Calculated properties

Crystal  Space group  Theory  Result
Bi₁₁Co₂O₂₀  P1  r²SCAN+U  electrons per atom (filled shells, Bi 6s) 1.7; band centre from the valence band top (filled shells, Bi 6s) -8.29 eV; electrons per atom (filled shells, Bi 6p) 1.4; band centre from the valence band top (filled shells, Bi 6p) -3.49 eV; electrons per atom (filled shells, Co 3d) 6.8; band centre from the valence band top (filled shells, Co 3d) -4.84 eV
C13H14ClNO7S  P-1  r²SCAN+rVV10  electrons per atom (filled shells, C 2p) 2.6; band centre from the valence band top (filled shells, C 2p) -4.76 eV; electrons per atom (filled shells, H 1s) 0.7; band centre from the valence band top (filled shells, H 1s) -5.04 eV; electrons per atom (filled shells, O 2p) 4.5; band centre from the valence band top (filled shells, O 2p) -3.52 eV
Ti2NbAl5  I4/mmm  r²SCAN  electrons per atom (filled shells, Ti 3d) 3.0; band centre from the Fermi level (filled shells, Ti 3d) -1.46 eV; electrons per atom (filled shells, Nb 4d) 4.7; band centre from the Fermi level (filled shells, Nb 4d) -2.61 eV; electrons per atom (filled shells, Al 3p) 2.2; band centre from the Fermi level (filled shells, Al 3p) -3.72 eV
GeYZn₁₁  C2/m  r²SCAN  electrons per atom (filled shells, Y 4d) 3.0; band centre from the Fermi level (filled shells, Y 4d) -2.41 eV; electrons per atom (filled shells, Zn 3d) 10; band centre from the Fermi level (filled shells, Zn 3d) -7.98 eV; electrons per atom (filled shells, Ge 4s) 1.7; band centre from the Fermi level (filled shells, Ge 4s) -9.23 eV
IrPd₃Sb₄Sr₂  P4̄m2  r²SCAN  electrons per atom (filled shells, Ir 5d) 8.3; band centre from the Fermi level (filled shells, Ir 5d) -2.51 eV; electrons per atom (filled shells, Pd 4d) 9.4; band centre from the Fermi level (filled shells, Pd 4d) -3.44 eV; electrons per atom (filled shells, Sb 5s) 1.7; band centre from the Fermi level (filled shells, Sb 5s) -9.86 eV
FeLu₆Sb₂  P6̄2m  r²SCAN  electrons per atom (filled shells, Lu 5d) 2.2; band centre from the Fermi level (filled shells, Lu 5d) -1.90 eV; electrons per atom (filled shells, Lu 4f) 14; band centre from the Fermi level (filled shells, Lu 4f) -5.10 eV; electrons per atom (filled shells, Fe 3d) 6.7; band centre from the Fermi level (filled shells, Fe 3d) -2.39 eV
FeO  C2/m  r²SCAN+U  electrons per atom (filled shells, Fe 3d) 6.2; band centre from the valence band top (filled shells, Fe 3d) -3.57 eV; electrons per atom (filled shells, O 2p) 5.3; band centre from the valence band top (filled shells, O 2p) -4.34 eV
C5H11NO  Fdd2  r²SCAN+rVV10  electrons per atom (filled shells, C 2p) 2.9; band centre from the valence band top (filled shells, C 2p) -4.93 eV; electrons per atom (filled shells, H 1s) 0.7; band centre from the valence band top (filled shells, H 1s) -5.24 eV; electrons per atom (filled shells, O 2p) 4.8; band centre from the valence band top (filled shells, O 2p) -3.48 eV
Ca5In  P4/mmm  r²SCAN  electrons per atom (filled shells, In 5s) 1.7; band centre from the Fermi level (filled shells, In 5s) -5.19 eV; electrons per atom (filled shells, In 5p) 3.1; band centre from the Fermi level (filled shells, In 5p) -1.39 eV
GaSi₂Sr₂  C2/m  r²SCAN  electrons per atom (filled shells, Ga 4s) 1.2; band centre from the Fermi level (filled shells, Ga 4s) -7.12 eV; electrons per atom (filled shells, Ga 4p) 2.7; band centre from the Fermi level (filled shells, Ga 4p) -2.81 eV; electrons per atom (filled shells, Si 3p) 3.4; band centre from the Fermi level (filled shells, Si 3p) -2.65 eV
Hf₃P₄Pd₄  Pm  r²SCAN  electrons per atom (filled shells, Hf 5d) 3.1; band centre from the Fermi level (filled shells, Hf 5d) -3.51 eV; electrons per atom (filled shells, Pd 4d) 9.2; band centre from the Fermi level (filled shells, Pd 4d) -4.05 eV; electrons per atom (filled shells, P 3p) 3.8; band centre from the Fermi level (filled shells, P 3p) -4.47 eV
F₄NaY  P4/mmm  r²SCAN  electrons per atom (filled shells, Y 4d) 0.9; band centre from the valence band top (filled shells, Y 4d) -2.40 eV; electrons per atom (filled shells, F 2p) 5.6; band centre from the valence band top (filled shells, F 2p) -1.52 eV
Mn2Cm3Sb3O14  R-3m  r²SCAN+U  electrons per atom (filled shells, Mn 3d) 5.1; band centre from the valence band top (filled shells, Mn 3d) -2.79 eV; electrons per atom (filled shells, Cm 6d) 1.1; band centre from the valence band top (filled shells, Cm 6d) -4.22 eV; electrons per atom (filled shells, Cm 5f) 7.1; band centre from the valence band top (filled shells, Cm 5f) -1.80 eV
Ta6Ru5Pd  Immm  r²SCAN  electrons per atom (filled shells, Ta 5d) 3.8; band centre from the Fermi level (filled shells, Ta 5d) -3.10 eV; electrons per atom (filled shells, Ru 4d) 7.3; band centre from the Fermi level (filled shells, Ru 4d) -3.20 eV; electrons per atom (filled shells, Pd 4d) 9.1; band centre from the Fermi level (filled shells, Pd 4d) -4.19 eV
Fe₂GaRu  P4/mmm  r²SCAN  electrons per atom (filled shells, Ga 4p) 2.5; band centre from the Fermi level (filled shells, Ga 4p) -3.94 eV
SmAgPb  P63mc  r²SCAN  electrons per atom (filled shells, Pb 6p) 3.2; band centre from the Fermi level (filled shells, Pb 6p) -2.38 eV